formula & space group & theory & result \\
\hline
CsKNpF6 & P-31c & r2SCAN+U & 5f orbital population per Np atom (occupied states) 3.6; DOS-weighted average of E − E_VBM over occupied Np 5f states -0.81 eV; 2p orbital population per F atom (occupied states) 5.6; DOS-weighted average of E − E_VBM over occupied F 2p states -3.55 eV \\
Ca3Pd4Al4 & Immm & r2SCAN & 4d orbital population per Pd atom (occupied states) 9.5; DOS-weighted average of E − EF over occupied Pd 4d states -3.34 eV; 3p orbital population per Al atom (occupied states) 2.4; DOS-weighted average of E − EF over occupied Al 3p states -2.72 eV \\
FeNi2GaN & P4/mmm & r2SCAN & 4p orbital population per Ga atom (occupied states) 2.5; DOS-weighted average of E − EF over occupied Ga 4p states -4.09 eV; 2p orbital population per N atom (occupied states) 4.3; DOS-weighted average of E − EF over occupied N 2p states -6.99 eV \\
YIr2Ga2 & #139 & r2SCAN & 4d orbital population per Y atom (occupied states) 1.8; DOS-weighted average of E − EF over occupied Y 4d states -2.76 eV; 5d orbital population per Ir atom (occupied states) 8.0; DOS-weighted average of E − EF over occupied Ir 5d states -2.65 eV; 4s orbital population per Ga atom (occupied states) 1.1; DOS-weighted average of E − EF over occupied Ga 4s states -7.42 eV \\
BaCa2Mg & I4/mmm & r2SCAN & 5p orbital population per Ba atom (occupied states) 6.0; DOS-weighted average of E − EF over occupied Ba 5p states -14.07 eV \\
LaNbB4 & P6/mmm & r2SCAN & 5d orbital population per La atom (occupied states) 2.2; DOS-weighted average of E − EF over occupied La 5d states -3.01 eV; 4f orbital population per La atom (occupied states) 0.3; DOS-weighted average of E − EF over occupied La 4f states -1.85 eV; 4d orbital population per Nb atom (occupied states) 3.9; DOS-weighted average of E − EF over occupied Nb 4d states -4.08 eV \\
Ti6GaGe & #187 & r2SCAN & 3d orbital population per Ti atom (occupied states) 3.0; DOS-weighted average of E − EF over occupied Ti 3d states -1.42 eV; 4s orbital population per Ga atom (occupied states) 1.2; DOS-weighted average of E − EF over occupied Ga 4s states -7.15 eV; 4p orbital population per Ga atom (occupied states) 2.8; DOS-weighted average of E − EF over occupied Ga 4p states -2.68 eV \\
Li4ZrF8 & #62 & r2SCAN & 4d orbital population per Zr atom (occupied states) 1.5; DOS-weighted average of E − E_VBM over occupied Zr 4d states -2.83 eV; 2p orbital population per F atom (occupied states) 5.7; DOS-weighted average of E − E_VBM over occupied F 2p states -1.54 eV \\
Ca6As2NS & P21/c & r2SCAN & 4s orbital population per As atom (occupied states) 1.8; DOS-weighted average of E − EF over occupied As 4s states -11.01 eV; 4p orbital population per As atom (occupied states) 4.9; DOS-weighted average of E − EF over occupied As 4p states -2.85 eV; 2p orbital population per N atom (occupied states) 4.9; DOS-weighted average of E − EF over occupied N 2p states -2.92 eV \\
SrGeP2 & C2/c & r2SCAN & 4s orbital population per Ge atom (occupied states) 1.2; DOS-weighted average of E − E_VBM over occupied Ge 4s states -9.73 eV; 4p orbital population per Ge atom (occupied states) 2.5; 3p orbital population per P atom (occupied states) 4.1; DOS-weighted average of E − E_VBM over occupied P 3p states -2.21 eV \\
Mg14NbZn & #187 & r2SCAN & 4d orbital population per Nb atom (occupied states) 5.3; DOS-weighted average of E − EF over occupied Nb 4d states -1.24 eV; 3d orbital population per Zn atom (occupied states) 10; DOS-weighted average of E − EF over occupied Zn 3d states -7.35 eV \\
Sr2AuUS5 & #36 & r2SCAN & 5d orbital population per Au atom (occupied states) 9.5; DOS-weighted average of E − EF over occupied Au 5d states -3.69 eV; 6d orbital population per U atom (occupied states) 2.6; 5f orbital population per U atom (occupied states) 2.8; DOS-weighted average of E − EF over occupied U 5f states -1.21 eV; 3p orbital population per S atom (occupied states) 4.8 \\
Au3Sn2Si & #15 & r2SCAN & 5d orbital population per Au atom (occupied states) 9.6; DOS-weighted average of E − EF over occupied Au 5d states -5.23 eV; 5s orbital population per Sn atom (occupied states) 1.7; DOS-weighted average of E − EF over occupied Sn 5s states -7.08 eV; 5p orbital population per Sn atom (occupied states) 2.6; DOS-weighted average of E − EF over occupied Sn 5p states -3.50 eV \\
YRu2IrC & #123 & r2SCAN & 2p orbital population per C atom (occupied states) 3.2; DOS-weighted average of E − EF over occupied C 2p states -6.00 eV \\
CeRuSn & #12 & r2SCAN & 5s orbital population per Sn atom (occupied states) 1.3; DOS-weighted average of E − EF over occupied Sn 5s states -7.99 eV; 5p orbital population per Sn atom (occupied states) 2.6; DOS-weighted average of E − EF over occupied Sn 5p states -2.99 eV \\
Zr3RhPtAuZn3 & P-6 & r2SCAN & 5d orbital population per Au atom (occupied states) 9.6; DOS-weighted average of E − EF over occupied Au 5d states -5.31 eV; 3d orbital population per Zn atom (occupied states) 9.9; DOS-weighted average of E − EF over occupied Zn 3d states -7.34 eV \\
SrNi6In6 & Immm & r2SCAN & 3d orbital population per Ni atom (occupied states) 8.9; DOS-weighted average of E − EF over occupied Ni 3d states -1.65 eV; 5s orbital population per In atom (occupied states) 1.2; DOS-weighted average of E − EF over occupied In 5s states -5.76 eV; 5p orbital population per In atom (occupied states) 2.3; DOS-weighted average of E − EF over occupied In 5p states -3.39 eV \\
Er3CuSiS7 & #173 & r2SCAN & 5d orbital population per Er atom (occupied states) 1.8; 3d orbital population per Cu atom (occupied states) 9.7; DOS-weighted average of E − E_VBM over occupied Cu 3d states -1.84 eV; 3p orbital population per Si atom (occupied states) 2.2; 3p orbital population per S atom (occupied states) 4.7; DOS-weighted average of E − E_VBM over occupied S 3p states -2.88 eV \\
Cd(HF)(AsF6)2 & P21/c & r2SCAN & 1s orbital population per H atom (occupied states) 0.2; DOS-weighted average of E − E_VBM over occupied H 1s states -5.17 eV; 2p orbital population per F atom (occupied states) 5.6; DOS-weighted average of E − E_VBM over occupied F 2p states -1.82 eV \\
ScZrAu & Cmcm & r2SCAN & 3d orbital population per Sc atom (occupied states) 1.8; DOS-weighted average of E − EF over occupied Sc 3d states -1.89 eV; 4d orbital population per Zr atom (occupied states) 3.2; DOS-weighted average of E − EF over occupied Zr 4d states -1.48 eV; 5d orbital population per Au atom (occupied states) 9.6; DOS-weighted average of E − EF over occupied Au 5d states -5.19 eV \\
ZrCu2As2 & #164 & r2SCAN & 4p orbital population per As atom (occupied states) 4.1; DOS-weighted average of E − EF over occupied As 4p states -4.25 eV \\
Ca5PdAu2 & #55 & r2SCAN & 4d orbital population per Pd atom (occupied states) 9.7; DOS-weighted average of E − EF over occupied Pd 4d states -3.20 eV; 5d orbital population per Au atom (occupied states) 9.9; DOS-weighted average of E − EF over occupied Au 5d states -4.74 eV \\
LaAc2NpO8 & P2/m & r2SCAN & 5f orbital population per Ac atom (occupied states) 0.4; DOS-weighted average of E − E_VBM over occupied Ac 5f states -1.65 eV; 6d orbital population per Np atom (occupied states) 1.6; DOS-weighted average of E − E_VBM over occupied Np 6d states -3.78 eV; 5f orbital population per Np atom (occupied states) 3.6; DOS-weighted average of E − E_VBM over occupied Np 5f states -2.21 eV \\
TaVMn2Fe2Ge2 & #115 & r2SCAN & 5d orbital population per Ta atom (occupied states) 4.2; DOS-weighted average of E − EF over occupied Ta 5d states -3.16 eV; 3d orbital population per V atom (occupied states) 3.9; DOS-weighted average of E − EF over occupied V 3d states -2.31 eV; 3d orbital population per Mn atom (occupied states) 5.8; DOS-weighted average of E − EF over occupied Mn 3d states -2.73 eV \\
Ba4PdTaO8 & #65 & r2SCAN & 2p orbital population per O atom (occupied states) 5.1; DOS-weighted average of E − E_VBM over occupied O 2p states -2.86 eV \\
Cu2Ag3Au8 & #10 & r2SCAN & 3d orbital population per Cu atom (occupied states) 9.8; DOS-weighted average of E − EF over occupied Cu 3d states -2.55 eV; 4d orbital population per Ag atom (occupied states) 9.9; DOS-weighted average of E − EF over occupied Ag 4d states -4.59 eV; 5d orbital population per Au atom (occupied states) 9.8; DOS-weighted average of E − EF over occupied Au 5d states -4.33 eV \\
Sc4Zn2Ga5 & P2/m & r2SCAN & 4p orbital population per Ga atom (occupied states) 2.4; DOS-weighted average of E − EF over occupied Ga 4p states -2.83 eV \\
Ba4SbSe2 & I41/amd & r2SCAN+rVV10 & 5p orbital population per Ba atom (occupied states) 6.0; DOS-weighted average of E − EF over occupied Ba 5p states -14.66 eV; 5s orbital population per Sb atom (occupied states) 1.8; DOS-weighted average of E − EF over occupied Sb 5s states -9.00 eV; 5p orbital population per Sb atom (occupied states) 4.9; DOS-weighted average of E − EF over occupied Sb 5p states -2.15 eV \\
Sc5Rh4Al & #123 & r2SCAN & 3d orbital population per Sc atom (occupied states) 1.8; DOS-weighted average of E − EF over occupied Sc 3d states -2.58 eV; 4d orbital population per Rh atom (occupied states) 8.4; DOS-weighted average of E − EF over occupied Rh 4d states -2.97 eV; 3p orbital population per Al atom (occupied states) 2.5; DOS-weighted average of E − EF over occupied Al 3p states -2.59 eV \\
Ni2Fe3Sn(PO4)6 & R3 & r2SCAN+U & 5p orbital population per Sn atom (occupied states) 0.9; DOS-weighted average of E − EF over occupied Sn 5p states -6.02 eV; 3p orbital population per P atom (occupied states) 1.0; DOS-weighted average of E − EF over occupied P 3p states -5.18 eV; 2p orbital population per O atom (occupied states) 5.1; DOS-weighted average of E − EF over occupied O 2p states -2.99 eV \\
Sc2FeRh5 & Pbam & r2SCAN & 3d orbital population per Sc atom (occupied states) 1.8; DOS-weighted average of E − EF over occupied Sc 3d states -2.55 eV; 3d orbital population per Fe atom (occupied states) 6.4; DOS-weighted average of E − EF over occupied Fe 3d states -3.66 eV; 4d orbital population per Rh atom (occupied states) 8.4; DOS-weighted average of E − EF over occupied Rh 4d states -2.48 eV \\
NiRhSn2 & #26 & r2SCAN & 3d orbital population per Ni atom (occupied states) 8.9; DOS-weighted average of E − EF over occupied Ni 3d states -1.92 eV; 4d orbital population per Rh atom (occupied states) 8.5; DOS-weighted average of E − EF over occupied Rh 4d states -2.51 eV; 5s orbital population per Sn atom (occupied states) 1.4; DOS-weighted average of E − EF over occupied Sn 5s states -7.61 eV \\